{"compound": "PbZrO4", "space_group": "I41/a", "method": "r2SCANh", "total magnetic moment per formula unit [μB]": 0.00}
{"compound": "Li2TeCl6", "space_group": "P-31m", "method": "vdW-DF-cx", "total magnetic moment per formula unit [μB]": 0.00}
{"compound": "NaTaSeS", "space_group": "P6_3mc", "method": "r2SCAN+rVV10", "total magnetic moment per formula unit [μB]": 0.00}
{"compound": "Sr12Al14O33", "space_group": "I-4", "method": "r2SCAN meta-GGA", "total magnetic moment per formula unit [μB]": 0.00}
{"compound": "TlYSe2", "space_group": "P6_3/mmc", "method": "HSE06+D3", "total magnetic moment per formula unit [μB]": 0.00}
{"compound": "TlBi2O6", "space_group": "P4_2/mnm", "method": "r2SCAN meta-GGA", "total magnetic moment per formula unit [μB]": 0.00}
{"compound": "Ce5ON4", "space_group": "Immm", "method": "r2SCAN meta-GGA", "total magnetic moment per formula unit [μB]": 0.00}
{"compound": "Mo2Re2S3Te5", "space_group": "P3m1", "method": "HSE06 hybrid DFT", "remark": "another spin order may be lower", "total magnetic moment per formula unit [μB]": 1.27}
{"compound": "Rb2NiF6", "space_group": "Fm-3m", "method": "r2SCAN meta-GGA", "total magnetic moment per formula unit [μB]": 0.00}
{"compound": "Sr2Fe2W2O11", "space_group": "R32", "method": "r2SCAN+U", "total magnetic moment per formula unit [μB]": 0.00}
{"compound": "Ta4CN3", "space_group": "Fdd2", "method": "r2SCAN meta-GGA", "total magnetic moment per formula unit [μB]": 0.00}
{"compound": "EuInAlS4", "space_group": "Ama2", "method": "r2SCAN+rVV10", "remark": "the magnetic order is undecided", "total magnetic moment per formula unit [μB]": 7.0}
{"compound": "PbCu2SiS4", "space_group": "Ama2", "method": "HSE06 hybrid DFT", "total magnetic moment per formula unit [μB]": 0.00}
{"compound": "CaPt3Si2", "space_group": "C2/m", "method": "r2SCAN meta-GGA", "total magnetic moment per formula unit [μB]": 0.00}
{"compound": "Ca2IrH4", "space_group": "I4/mmm", "method": "GGA-PBEsol", "total magnetic moment per formula unit [μB]": 0.00}
{"compound": "monoclinic MgB12C2", "method": "r2SCAN meta-GGA", "total magnetic moment per formula unit [μB]": 0.00}
{"compound": "BaRh5Ge3", "space_group": "Cmcm", "method": "r2SCAN meta-GGA", "total magnetic moment per formula unit [μB]": 0.00}
{"compound": "FeRu5Sn6", "space_group": "C2/m", "method": "GGA-PBEsol", "remark": "another spin order may be lower", "total magnetic moment per formula unit [μB]": 4.44}
{"compound": "Bi5AlTiSi5O21", "space_group": "P1", "method": "B3LYP", "total magnetic moment per formula unit [μB]": 0.00}
{"compound": "Sr2OsRhO6", "space_group": "R-3", "method": "HSEsol", "remark": "another spin order may be lower", "total magnetic moment per formula unit [μB]": 3.00}
{"compound": "ZrNiH3", "space_group": "Cmcm", "method": "r2SCAN meta-GGA", "total magnetic moment per formula unit [μB]": 0.00}
{"compound": "MgNiB3O7", "space_group": "Cmme", "method": "PBE+U", "remark": "another spin order may be lower", "total magnetic moment per formula unit [μB]": 1.00}
{"compound": "BaAg7O8", "space_group": "Pm-3", "method": "r2SCAN meta-GGA", "total magnetic moment per formula unit [μB]": 0.00}
{"compound": "TiRuTeO7", "space_group": "Pmn21", "method": "r2SCAN+rVV10", "total magnetic moment per formula unit [μB]": 0.00}